Computed values

With r2SCAN, we obtain for Ag2In2Ga (C2/m) an electronic DOS at the Fermi energy of 0.33 per eV per atom.
Calculations on Heusler Pd2MnGe with r2SCAN yield an electronic DOS at the Fermi energy of 0.41 per eV per atom.
With r2SCAN, we obtain for TiMo2S4 (C2/m) an electronic DOS at the Fermi energy of 0.23 per eV per atom.
Calculations on LaPtSn2 (Cmcm) with r2SCAN yield an electronic DOS at the Fermi energy of 0.38 per eV per atom.
Calculations on SrY2Sn9 (P4/mmm) with r2SCAN yield an electronic DOS at the Fermi energy of 0.53 per eV per atom.
With r2SCAN, we obtain for Y3CuS (Pnma) an electronic DOS at the Fermi energy of 0.45 per eV per atom.
With r2SCAN, we obtain for YCu5Al7 (Imm2) an electronic DOS at the Fermi energy of 0.23 per eV per atom.
Calculations on Mn7Fe(PO4)12 (P1) with r²SCAN+U yield an electronic DOS at the Fermi energy of 0.33 per eV per atom.
With r2SCAN, we obtain for Rh3Ir2Pt (P4/mmm) an electronic DOS at the Fermi energy of 1.12 per eV per atom.
With r2SCAN, we obtain for HoFe2Si2 (I4/mmm) an electronic DOS at the Fermi energy of 0.28 per eV per atom.
Calculations on AgSeF6 (P312) with r2SCAN yield an electronic DOS at the Fermi energy of 0.27 per eV per atom.
Calculations on Mg3Rh4As (I4/mmm) with r2SCAN yield an electronic DOS at the Fermi energy of 0.20 per eV per atom.
With r2SCAN, we obtain for Hf4Fe2In3Sn2 (P2/m) an electronic DOS at the Fermi energy of 0.33 per eV per atom.
Calculations on CoPdPt14 (Amm2) with r2SCAN yield an electronic DOS at the Fermi energy of 1.52 per eV per atom.
With r2SCAN, we obtain for Ru2Ir3Zn (P4/mmm) an electronic DOS at the Fermi energy of 0.64 per eV per atom.
With r2SCAN, we obtain for MgRh2In2 (P4/mbm) an electronic DOS at the Fermi energy of 0.35 per eV per atom.